First-principles data

Compound  Symmetry  System  Functional  Remark  Result
Na2GeS3  P21/c  -  DFT (r2SCAN)  -  distance to the next valence band 0.05 eV
clinobarylite (BaBe2Si2O7)  -  -  DFT (r2SCAN)  -  elastic constant (C44) 65.0 GPa; elastic constant (C55) 71.0 GPa; elastic constant (C66) 66.7 GPa
CsDyZnSe3  Cmcm, #63  -  r2SCAN+rVV10  -  electron density of states mass 0.87 m_e; effective density of conduction states at 300 K 2e+19 per cm³; distance to the next conduction band 0.25 eV; hole mass 0.66 m_e; hole density of states mass 1.2 m_e; effective density of valence states at 300 K 3.1e+19 per cm³
NaCa2Si3O8(OH)  P-1  Al on Si's site, site 2i at 0.15 0.55 0.78  hybrid DFT (HSE06)  further charges may be stable  transition level above valence band (0/-1) 1.08 eV; transition level below conduction band (0/-1) 5.68 eV
Ca2OF2  P-3m1, #164  -  SevenNet-l3i5 (machine-learned potential)  without LO-TO splitting  highest zone-center phonon 386 cm-1
YAuTe2  Amm2  -  r2SCAN+rVV10  -  states at the Fermi level per eV per atom of its element (Y 4d) 0.15; states at the Fermi level per eV per atom of its element (Au 5d) 0.096; states at the Fermi level per eV per atom of its element (Te 5s) 0.007; states at the Fermi level per eV per atom of its element (Te 5p) 0.16
amorphous Zr76La24 oxide  -  -  r2SCAN+rVV10  a learned potential made the glass  electronic dielectric constant 4.57; static dielectric constant 23.7
L12 FePd3(111)  -  FePd3-terminated, with FePd3 beneath  DFT (r2SCAN)  -  moment within spheres of topmost atoms (Fe) 3.55 μB; moment within spheres of topmost atoms (Pd) 0.31 μB